Calculated properties

Within MACE-MPA-0 (machine-learned potential), ordered Mg0.25Cd0.75Te [P3m1] (+2% strain applied along the [1-100] axis) is found to have a volume of 36.6 Å³ per atom.
Within DFT (r2SCAN), SnAl4S7 [Pmn21] is found to have a principal component of the electric field gradient at the tin site of -13.9 ×10²¹ V/m² and an electric field gradient asymmetry η at the tin nucleus of 0.43.
Zr2O [P312] was studied in DFT (r2SCAN), where its interband imaginary permittivity ε″ at 0.5 eV equals 33, its interband imaginary permittivity ε″ at 0.75 eV equals 28, its interband imaginary permittivity ε″ at 1 eV equals 29, its interband imaginary permittivity ε″ at 1.25 eV equals 31, its interband imaginary permittivity ε″ at 1.5 eV equals 23 and its interband imaginary permittivity ε″ at 2 eV equals 22.
Ca3ReO6 [P21/c] was studied in DFT (r2SCAN), where its magnetization M equals 0.00 μ_B/atom.
Within DFT (PBEsol), ordered CoGe0.5Si0.5 [Pmma] (lattice fixed to that of Pt2GeSi) is found to have a mean nearest-neighbor separation of 2.491 Å and an average distance from the Co site to its 6 nearest neighbors of 2.555 Å.
P-6m2 NbN(10-11) on Pm-3m Ca3BiN(110) was studied in r2SCAN+rVV10, where its shortest interatomic distance across the interface equals 2.01 Å and its interface dipole Δ equals 3.04 eV.
SrSb2O6(11-20) (P-31m) on YCrO3(110) (Pnma) was studied in r2SCAN+rVV10, where its work of separation equals 2.45 J/m2, its shortest interatomic distance across the interface equals 1.93 Å and its interface dipole Δ equals 1.75 eV.
Within HSE06+D3(BJ), a 2D form of FeNbSe2 [P21/c] (2 layers thick) is found to have a magnetization M of 0.49 μ_B/atom.